First-principles data

crystal, symmetry, case, method, remark, result
L-SbOF, Pnma, -, r2SCAN+rVV10, -, formation energy relative to the convex hull 0.0 meV atom⁻¹; E_coh 4.12 eV atom⁻¹; calculated density 5.38 g/cm3; formation energy per atom including spin-orbit coupling -1.931 eV atom⁻¹
C12H8AgN5S3, C2, -, PBEsol+D3(BJ), -, average DOS within approximately ±0.4 eV of the Fermi level 0.088 states/eV per atom
cubic aluminum arsenide, -, -, DFT-r2SCAN, -, electron Fröhlich parameter α_e 0.232; polaron binding energy for electrons 11 meV; m*_pol (electron) 0.33 m0; valence-band Fröhlich constant 0.307; stabilisation energy of the hole polaron 15 meV; polaron mass for holes 0.59 m0
PbNdInCl₆, "P3̄1c, trigonal", -, r2SCAN+rVV10, 4f levels left out, formation energy relative to the convex hull 96 meV atom⁻¹; calculated density 3.79 g/cm3; formation energy per atom including spin-orbit coupling -1.813 eV atom⁻¹
NiV₂O₆ (nickel metavanadate), "C2/c, monoclinic", -, r2SCAN+U, -, slope of E_g versus pressure -30.9 meV/GPa; calculated band gap volume deformation potential 2.17 eV; slope of ln(magnetic moment) vs. ln(volume) -0.05; bulk modulus 70.3 GPa
LaRhIrGe₂, "P4/nmm, tetragonal", -, DFT-r2SCAN, -, hyperbolic window width 0.00 eV; ⟨ε_2^inter⟩ (800–2500 nm) 38
YSc₅Al₆, "Immm, orthorhombic", -, DFT-r2SCAN, -, ΔH_f -0.5 eV atom⁻¹
KPO₃NH₃ (monopotassium phosphoramidate), "P2₁/c, monoclinic", 300 K, DFT-r2SCAN, -, cutoff frequency for 50% of the phonon heat transport 56 cm^-1; cutoff frequency for 90% of the phonon heat transport 133 cm^-1
YCoO₃ (yttrium cobaltite), "Pnma, orthorhombic", "Oᵢ, in equilibrium with the host's decomposition products", r2SCAN with HSE06 band edges, further charges may be stable, defect formation energy at the valence band maximum (q = 0) 3.53 eV
Ag₃Au₄Zn₂, "C2/m, monoclinic", -, DFT-r2SCAN, -, lightness in the CIE L*a*b* color space 93; a* value -3; CIELAB yellow-blue coordinate b* 19; chroma (C*_ab) 19
CrFePt6, P4/mmm, -0.8% biaxial strain in the (110) plane, DFT-PBEsol, -, "average DOS within approximately ±0.2 eV of the Fermi level 1.244 states/eV per atom; degree of spin polarisation around E_F 26.67 %; largest on-site spin moment 3.231 μB; E_strained − E_unstrained 2.058 meV atom⁻¹; average in-plane normal stress (+ tensile, − compressive) -2.840 GPa"
La₂MgSn, "P4/mmm, tetragonal", -, DFT-r2SCAN, -, density of states at the Fermi level with spin-orbit coupling 0.64 per eV per atom